Within r2SCAN+rVV10, Na5NpTe4 (space group Immm, No. 71) is found to have a unit-cell volume of 678.0 Å³ and a number of atoms in the cell of 20. SiAsSe3 (space group R-3, No. 148) was studied in r2SCAN+rVV10, where its unit cell volume (hexagonal axes) equals 774.3 Å³, its number of atoms in the cell equals 30 and its volume per atom equals 25.81 Å³. Within r2SCAN+rVV10, Cs2BeSiO4 (space group F-43m) is found to have a volume of the unit cell (Z = 4) of 457.0 Å³. CdGa2Se4 (space group P-42m) was studied in PET-OMAD-S+D3(BJ) (machine-learned potential), where its unit cell volume equals 169.5 Å³ and its number of atoms in the cell equals 7. TaTi2 (space group Fd-3m) was studied in MS-B86bl, where its cell volume (Z = 8) equals 417.3 Å³. Within r2SCAN-L, BaTlO3 (space group Pm-3m, No. 221) is found to have a conventional cell volume of 80.24 Å³ and a number of formula units Z of 1. Ta3Al2N (space group P4132, No. 213) was studied in r2SCAN+rVV10, where its unit-cell volume equals 341.5 Å³ and its number of formula units Z equals 4. Cd7ZnS6Se2 (space group P3m1) was studied in DFT (PBEsol), where its unit cell volume equals 398.7 Å³ and its number of formula units Z equals 1.